DFT results

When TmNi2Sn (P63/mmc) is calculated with r²SCAN, the density is 10.10 g/cm^3, the E_hull (compound itself excluded from the hull) is 44 meV per atom and the DOS at the Fermi level is 0.45 per eV per atom.
We ran PET-OMat-S (machine-learned potential) on TiSiO4 (Cmmm) (+1.6% biaxial strain in the (010) plane, other dimensions held) and found that its lowest Γ-point phonon frequency excluding acoustic modes (imaginary reported as negative) is -107.2 1/cm.
When B3 beryllium sulfide is calculated with revPBE, the computed minimum vertical band gap is 5.648 eV.
When orthorhombic YV₂B₆ (Immm, orthorhombic) is calculated with GGA-PBE, the density is 4.90 g/cm^3, the E_hull (compound itself excluded from the hull) is 41 meV per atom, the E_coh is 6.51 eV/atom and the DOS at the Fermi level is 0.37 per eV per atom.
When cubic NaZnP (F4̄3m, cubic) is calculated with r²SCAN, the computed minimum vertical band gap is 1.060 eV.
We ran GGA-PBEsol on matlockite-type BaFCl (P4/nmm, tetragonal) and found that its unit-cell edge length a is 4.359 Å, its lattice parameter c is 7.188 Å, its density is 4.664 g/cm^3, its mean nearest-neighbor separation is 2.815 Å, its minimum first-shell distance around Cl is 3.175 Å and its longest Cl–X distance (X = first-shell neighbor) is 3.341 Å. Measurements on BaFCl (P4/nmm) find a = 4.394 Å (PbFCl type) and a density of 4.51 g/cm³ (tetragonal, 291 K).
We ran GGA-PBE on triclinic GaVMoO₇ (P1, triclinic) and found that its enthalpy of formation is -2.00 eV/atom.
We ran r2SCAN+U on tetragonal Bi₂Mn₁₂O₂₅ (I4/m, tetragonal) and found that its enthalpy of formation is -1.85 eV/atom.
When orthorhombic titanyl chloride (Imm2, orthorhombic) is calculated with r2SCAN+rVV10, the density is 2.90 g/cm^3, the E_hull (compound itself excluded from the hull) is 92 meV per atom and the E_coh is 4.96 eV/atom. Experiment gives TiOCl2 (cubic) a density of 2.44 g/cm³ (X-ray diffraction).
We ran GGA-PBE on orthorhombic LiSrGe₂ (Pnma, orthorhombic) and found that its density is 4.27 g/cm^3, its E_hull (compound itself excluded from the hull) is 9 meV per atom, its E_coh is 3.20 eV/atom and its DOS at the Fermi level is 0.40 per eV per atom.
When AgSbSe2 (R-3m) is calculated with HSE, the enthalpy of formation is -0.20 eV/atom. In experiments on AgSbSe2 (Fm-3m), the formation enthalpy is -91 kJ/mol (298 K, EMF).
When ZnGaON (Pmc21) is calculated with r²SCAN, the density is 5.86 g/cm^3, the E_hull (compound itself excluded from the hull) is 67 meV per atom and the E_coh is 4.06 eV/atom.
We ran HSE on orthorhombic CsPbAs (Imm2, orthorhombic) and found that its computed bandgap energy is 0.76 eV.
We ran r2SCAN+U+rVV10 on rhombohedral chromium borate (R3̄c, rhombohedral) and found that its smallest separation ΔE_min to the next band for near-edge hole states is 0.20 eV, its hole effective mass in the lightest direction is 1.84 m0, its largest principal effective mass of holes is 4.41 m0 and its separation ΔE between the top valence band and the next lower band at the hole band edge is 0.39 eV.
When Nowotny–Juza lithium zinc arsenide (under 16 GPa) is calculated with GGA-PBEsol, the lowest Γ-point phonon frequency excluding acoustic modes (imaginary reported as negative) is 243.8 1/cm, the Tr(κ_L)/3 at room temperature is 19.72 W/m-K and the directionally averaged lattice thermal conductivity at room temperature without isotope scattering is 20.35 W/m-K.
When tetragonal ordered MgIn₀.₅Al₀.₅Te₂ (I4̄2m, tetragonal) is calculated with r2SCAN+rVV10, the density is 4.55 g/cm^3 and the E_coh is 3.15 eV/atom.
When orthorhombic WRePt (Ama2, orthorhombic) is calculated with r²SCAN, the net magnetic moment μ is 0.00 μB/atom.
We ran DFT-LDA on Cu3SbTe4 (P-43m) and found that its enthalpy of formation is 0.05 eV/atom.
We ran r2SCAN+rVV10 on trigonal ordered AlBr₁.₅Cl₁.₅ (P31m, trigonal) and found that its density is 3.35 g/cm^3, its E_hull (compound itself excluded from the hull) is 16 meV per atom and its E_coh is 3.50 eV/atom.
When MnI2 (P-3m1) is calculated with r2SCAN+U+rVV10, the density is 5.04 g/cm^3 and the E_hull (compound itself excluded from the hull) is -377 meV per atom. Measurements on it find a density of 5.01 g/cm³ (CdI2 type, from X-ray lattice parameters, X-ray diffraction).
We ran r²SCAN on trigonal CeIrSb (P3m1, trigonal) and found that its enthalpy of formation is -0.88 eV/atom.
We ran PBE linear response on Co3NiPtCu (C2) (transition: Curie) and found that its linear-response Curie–Weiss temperature Θ_CW is 1363 K and its spin-wave bandwidth (linear response) is 544 meV.
When NaSrSb (P-62m) is calculated with GGA-PBE, the computed bandgap energy is 0.95 eV.
When orthorhombic SrAl₂NF₅ (Immm, orthorhombic) is calculated with r²SCAN, the density is 3.67 g/cm^3 and the E_coh is 5.09 eV/atom.